Simulation summary

formula  space group  lab value  theory  result
Fe2Pt9In  P4/mmm  -  DFT-r2SCAN  convex hull distance ΔE_hull 0.0 meV/atom; E_coh per atom 5.58 eV/atom; DOS(EF) 0.68 per eV per atom; bare Sommerfeld coefficient 19.2 mJ/(mol K²); theoretical density 18.08 g/cm3; formation energy with SOC -0.319 eV/atom
Nb2Ni2Pd  No. 127  -  DFT-r2SCAN  convex hull distance ΔE_hull 67 meV/atom; E_coh per atom 5.48 eV/atom; DOS(EF) 0.97 per eV per atom; bare Sommerfeld coefficient 11.40 mJ/(mol K²); theoretical density 9.44 g/cm3
Pd7CuAg4  No. 164  -  DFT-r2SCAN  convex hull distance ΔE_hull 18 meV/atom; E_coh per atom 3.73 eV/atom; DOS(EF) 0.72 per eV per atom; bare Sommerfeld coefficient 20.3 mJ/(mol K²); theoretical density 11.17 g/cm3
FeOsZn  P4/nmm  -  DFT-r2SCAN  convex hull distance ΔE_hull 122 meV/atom; E_coh per atom 4.66 eV/atom; DOS(EF) 0.40 per eV per atom; bare Sommerfeld coefficient 2.82 mJ/(mol K²); theoretical density 12.83 g/cm3; formation energy with SOC 0.089 eV/atom
Ti3MoC4  No. 139  -  DFT-r2SCAN  convex hull distance ΔE_hull 42 meV/atom; E_coh per atom 7.04 eV/atom; DOS(EF) 0.28 per eV per atom; bare Sommerfeld coefficient 5.28 mJ/(mol K²); theoretical density 5.91 g/cm3
LaMgNiGa2  No. 44  -  DFT-r2SCAN  convex hull distance ΔE_hull 71 meV/atom; E_coh per atom 3.69 eV/atom; DOS(EF) 0.56 per eV per atom; bare Sommerfeld coefficient 6.55 mJ/(mol K²); theoretical density 6.07 g/cm3
CaMg14Zr  No. 187  -  DFT-r2SCAN  convex hull distance ΔE_hull 65 meV/atom; E_coh per atom 1.95 eV/atom; DOS(EF) 0.53 per eV per atom; bare Sommerfeld coefficient 20.0 mJ/(mol K²); theoretical density 2.07 g/cm3
TiTe  P-6m2  -  DFT-r2SCAN  convex hull distance ΔE_hull 111 meV/atom; E_coh per atom 4.19 eV/atom; DOS(EF) 0.25 per eV per atom; bare Sommerfeld coefficient 1.18 mJ/(mol K²); theoretical density 6.86 g/cm3; formation energy with SOC -0.701 eV/atom
Ca3Mg2In9  No. 71  -  DFT-r2SCAN  convex hull distance ΔE_hull 36 meV/atom; E_coh per atom 2.62 eV/atom; DOS(EF) 0.40 per eV per atom; bare Sommerfeld coefficient 13.0 mJ/(mol K²); theoretical density 5.47 g/cm3
Y12Ni6Ga  No. 204  -  DFT-r2SCAN  convex hull distance ΔE_hull 6 meV/atom; E_coh per atom 4.55 eV/atom; DOS(EF) 0.90 per eV per atom; bare Sommerfeld coefficient 40.5 mJ/(mol K²); theoretical density 5.46 g/cm3
Y6Al2Sb  Immm  -  DFT-r2SCAN  convex hull distance ΔE_hull 85 meV/atom; E_coh per atom 4.31 eV/atom; DOS(EF) 0.67 per eV per atom; bare Sommerfeld coefficient 14.22 mJ/(mol K²); theoretical density 4.63 g/cm3; formation energy with SOC -0.479 eV/atom
Pt2Cu3Au  No. 123  -  DFT-r2SCAN  convex hull distance ΔE_hull 10 meV/atom; E_coh per atom 4.55 eV/atom; DOS(EF) 0.40 per eV per atom; bare Sommerfeld coefficient 5.64 mJ/(mol K²); theoretical density 15.61 g/cm3; formation energy with SOC -0.134 eV/atom
NaAlGe  P4/nmm  Sommerfeld coefficient = 0.441 mJ/(mol K²) (heat capacity)  DFT-r2SCAN  convex hull distance ΔE_hull 0.0 meV/atom; E_coh per atom 3.11 eV/atom; DOS(EF) 0.10 per eV per atom; bare Sommerfeld coefficient 0.72 mJ/(mol K²); theoretical density 3.22 g/cm3
K4Cu3CdF12  Im-3m  -  DFT-r2SCAN  convex hull distance ΔE_hull 32 meV/atom; E_coh per atom 3.77 eV/atom; DOS(EF) 0.15 per eV per atom; bare Sommerfeld coefficient 7.2 mJ/(mol K²); theoretical density 4.13 g/cm3
Ca3Au3Zn2  No. 63  -  DFT-r2SCAN  convex hull distance ΔE_hull 18 meV/atom; E_coh per atom 3.12 eV/atom; DOS(EF) 0.44 per eV per atom; bare Sommerfeld coefficient 8.24 mJ/(mol K²); theoretical density 7.79 g/cm3; formation energy with SOC -0.705 eV/atom
Pd7InBi2Sb2  No. 12  -  DFT-r2SCAN  convex hull distance ΔE_hull 72 meV/atom; E_coh per atom 3.75 eV/atom; DOS(EF) 0.39 per eV per atom; bare Sommerfeld coefficient 10.9 mJ/(mol K²); theoretical density 10.22 g/cm3; formation energy with SOC -0.344 eV/atom
Y3Mg2Pd4  No. 12  -  DFT-r2SCAN  convex hull distance ΔE_hull 52 meV/atom; E_coh per atom 4.32 eV/atom; DOS(EF) 0.47 per eV per atom; bare Sommerfeld coefficient 9.90 mJ/(mol K²); theoretical density 6.43 g/cm3
BaPdAl  No. 129  -  r2SCAN+rVV10  convex hull distance ΔE_hull 34 meV/atom; E_coh per atom 4.06 eV/atom; DOS(EF) 0.62 per eV per atom; bare Sommerfeld coefficient 4.38 mJ/(mol K²); theoretical density 5.49 g/cm3
PdCu4Si  No. 12  -  DFT-r2SCAN  convex hull distance ΔE_hull 64 meV/atom; E_coh per atom 4.20 eV/atom; DOS(EF) 0.33 per eV per atom; bare Sommerfeld coefficient 4.62 mJ/(mol K²); theoretical density 8.82 g/cm3
CaRhP2O7  Imma  -  DFT-r2SCAN  convex hull distance ΔE_hull 5 meV/atom; E_coh per atom 5.47 eV/atom; DOS(EF) 0.14 per eV per atom; bare Sommerfeld coefficient 3.7 mJ/(mol K²); theoretical density 3.93 g/cm3
SrZn12  I4/mmm  -  DFT-r2SCAN  convex hull distance ΔE_hull 81 meV/atom; E_coh per atom 1.64 eV/atom; DOS(EF) 0.22 per eV per atom; bare Sommerfeld coefficient 6.8 mJ/(mol K²); theoretical density 7.02 g/cm3
NbNiRhGa  No. 119  -  DFT-r2SCAN  convex hull distance ΔE_hull 56 meV/atom; E_coh per atom 5.33 eV/atom; DOS(EF) 0.16 per eV per atom; bare Sommerfeld coefficient 1.52 mJ/(mol K²); theoretical density 9.58 g/cm3
Pd3Sb2S2  I213  -  DFT-r2SCAN  convex hull distance ΔE_hull 89 meV/atom; E_coh per atom 3.69 eV/atom; DOS(EF) 0.23 per eV per atom; bare Sommerfeld coefficient 3.85 mJ/(mol K²); theoretical density 7.43 g/cm3; formation energy with SOC -0.357 eV/atom
Y6SnAs3S2  No. 12  -  DFT-r2SCAN  convex hull distance ΔE_hull 44 meV/atom; E_coh per atom 5.34 eV/atom; DOS(EF) 0.23 per eV per atom; bare Sommerfeld coefficient 6.5 mJ/(mol K²); theoretical density 5.31 g/cm3; formation energy with SOC -1.803 eV/atom
spinel CuRh2S4  Fd-3m  density = 5.48 g/cm³ (cuprorhodisite)  DFT-r2SCAN  convex hull distance ΔE_hull 0.0 meV/atom; E_coh per atom 4.38 eV/atom; DOS(EF) 0.75 per eV per atom; bare Sommerfeld coefficient 12.39 mJ/(mol K²); theoretical density 5.60 g/cm3
La2YMg5  I4/mmm  -  DFT-r2SCAN  convex hull distance ΔE_hull 46 meV/atom; E_coh per atom 2.66 eV/atom; DOS(EF) 0.84 per eV per atom; bare Sommerfeld coefficient 15.76 mJ/(mol K²); theoretical density 3.62 g/cm3
Cs2KCu2Cl6  No. 12  -  r2SCAN+U+rVV10  convex hull distance ΔE_hull 64 meV/atom; DOS(EF) 0.55 per eV per atom; bare Sommerfeld coefficient 14.2 mJ/(mol K²); theoretical density 3.13 g/cm3
Ca3Cd2Ga  No. 164  -  DFT-r2SCAN  convex hull distance ΔE_hull 14 meV/atom; E_coh per atom 2.29 eV/atom; DOS(EF) 0.51 per eV per atom; bare Sommerfeld coefficient 7.14 mJ/(mol K²); theoretical density 4.32 g/cm3
MgPd6Pt2  No. 136  -  DFT-r2SCAN  convex hull distance ΔE_hull 16 meV/atom; E_coh per atom 4.44 eV/atom; DOS(EF) 1.10 per eV per atom; bare Sommerfeld coefficient 23.22 mJ/(mol K²); theoretical density 12.92 g/cm3; formation energy with SOC -0.252 eV/atom
Zr4AgZn3  No. 123  -  DFT-r2SCAN  convex hull distance ΔE_hull 63 meV/atom; E_coh per atom 3.96 eV/atom; DOS(EF) 0.98 per eV per atom; bare Sommerfeld coefficient 18.48 mJ/(mol K²); theoretical density 7.36 g/cm3
Y3FeCo6Ni2  R-3m  -  DFT-r2SCAN  convex hull distance ΔE_hull 88 meV/atom; E_coh per atom 4.68 eV/atom; DOS(EF) 0.79 per eV per atom; bare Sommerfeld coefficient 22.3 mJ/(mol K²); theoretical density 7.52 g/cm3
La6Co2Ru  No. 12  -  DFT-r2SCAN  convex hull distance ΔE_hull 119 meV/atom; E_coh per atom 4.42 eV/atom; DOS(EF) 0.73 per eV per atom; bare Sommerfeld coefficient 15.39 mJ/(mol K²); theoretical density 6.67 g/cm3